Calculated properties

Pt5Cu2Sn in Pbam by r2SCAN → reflectance (450 nm) 58 %, reflectance (550 nm) 65 %, reflectance (633 nm) 68 %, reflectance (650 nm) 68 %
SrNbNiAs2 in I-4m2 by r2SCAN → reflectance (450 nm) 38 %, reflectance (550 nm) 45 %, reflectance (633 nm) 40 %, reflectance (650 nm) 39 %
ScCoNiAl in F-43m by r2SCAN → reflectance (450 nm) 42 %, reflectance (550 nm) 50 %, reflectance (633 nm) 51 %, reflectance (650 nm) 51 %
ScTi2Ni4Ge4 in Immm by r2SCAN → reflectance (450 nm) 51 %, reflectance (550 nm) 56 %, reflectance (633 nm) 53 %, reflectance (650 nm) 52 %